Computed values

* Ba2CuMgMn2F14 [P-1]: r²SCAN+U gap slope with pressure -19.4 meV/GPa, computed gap slope with log volume 1.07 eV, computed least direct gap slope with log volume 1.07 eV, log moment slope with log volume 0.04, hydrostatic bulk modulus 55.2 GPa
* O12 P4 Sb1 [C2/c]: HSE06 sizes of the largest moments within atomic spheres (Sb) 0.21 μB
* Ag1 Cd1 O4 V1 [Pnma]: r2SCAN field gradient Vzz (Ag) 7.96 ×10²¹ V/m², field gradient's asymmetry (Ag) 0.51, field gradient Vzz (Cd) 7.74 ×10²¹ V/m², field gradient's asymmetry (Cd) 0.56, field gradient Vzz (V) -2.37 ×10²¹ V/m², field gradient's asymmetry (V) 0.37
* Rb2(N3)Br [P4/mbm]: r²SCAN+rVV10 energy of formation -0.83 eV per atom
* CaIrRuGe2 [I-4m2]: LDA lowest optical phonon at the zone centre (negative if imaginary) 118.7 cm⁻¹
* H1 Se2 Ta1 [R3m]: PET-OMAD-S+D3(BJ) (machine-learned potential) (remark: without LO-TO splitting) top optical phonon 1347 cm⁻¹
* F8 Ga1 Na2 V1 [Cmmm]: r²SCAN+U distance to the next valence band of its spin 0.66 eV
* C1 La2 [R-3m]: r²SCAN+rVV10 states at the Fermi level per eV per atom of its element (La 5d) 0.65, states at the Fermi level per eV per atom of its element (La 4f) 0.059, states at the Fermi level per eV per atom of its element (C 2p) 0.087